Simulation summary

zinc-blende InAs was studied in CHGNet 0.3.0 (machine-learned potential), where its cell volume V equals 236.8 Å³ and its number of formula units Z equals 4.
Within DFT-r2SCAN, La₂Rh₃Ga (R-3m) is found to have a cell volume V (hexagonal axes) of 343.3 Å³ and a number of atoms in the cell of 18.
PdNiGe (P4/nmm) was studied in DFT-PBE, where its volume of the unit cell equals 83.47 Å³, its number of formula units Z equals 2 and its volume per atom equals 13.91 Å³.
Within DFT-r2SCAN, TiMo₂Ga₂ (P4/mbm) is found to have a unit cell volume of 153.2 Å³, a number of atoms in the cell of 10 and a volume per atom of 15.32 Å³.
Within PET-OMat-S (machine-learned potential), Hf₂WPt (Cmmm) is found to have a unit cell volume (8 atoms) of 146.3 Å³ and a volume per atom of 18.29 Å³.
Within DFT-PBEsol, CsCuCl₂Br (Cmcm) is found to have a unit cell volume (20 atoms) of 539.1 Å³.
Within DFT-r2SCAN, MgAg7 (Fm-3m) is found to have a cell volume V (Z = 4) of 555.8 Å³.
HfSn₂S₄Se₂ (Cm) was studied in vdW-DF3-opt2, where its unit cell volume equals 431.1 Å³ and its number of formula units Z equals 2.